EuZrSi₃O₉ (space group P-6c2) by DFT (r2SCAN) -> ΔE_hull 12 meV/atom, cohesive energy (E_coh) 6.63 eV/atom, density 4.09 g/cm3
MgPd₂PtO₆ (space group Cmmm) by DFT (r2SCAN) -> ΔE_hull 39 meV/atom, cohesive energy (E_coh) 4.32 eV/atom, density 7.93 g/cm3, formation energy with SOC -1.063 eV/atom
C₁₈H₃₂MnN₂O₈P₂ (space group P-1) by r2SCAN+rVV10 -> ΔE_hull 115 meV/atom, cohesive energy (E_coh) 4.58 eV/atom, density 1.55 g/cm3
CuZn₁₁Mo₁₂O₄₈ (space group P1) by r2SCAN+U -> ΔE_hull 6 meV/atom, density 4.34 g/cm3
Ba₂P₇Br (space group P2₁/m) by r2SCAN+rVV10 -> ΔE_hull 0.0 meV/atom, cohesive energy (E_coh) 4.02 eV/atom, density 3.70 g/cm3
C₂₃H₁₄Br₂O (space group P-1) by r2SCAN+rVV10 -> ΔE_hull 199 meV/atom, cohesive energy (E_coh) 5.39 eV/atom, density 1.77 g/cm3
CsNaCeSe₃ (space group P2₁/m) by r2SCAN+rVV10 -> ΔE_hull 90 meV/atom, cohesive energy (E_coh) 4.01 eV/atom, density 4.43 g/cm3
ZnIn₂SeS₃ (space group P2/m) by r2SCAN+rVV10 -> ΔE_hull 13 meV/atom, cohesive energy (E_coh) 3.50 eV/atom, density 4.70 g/cm3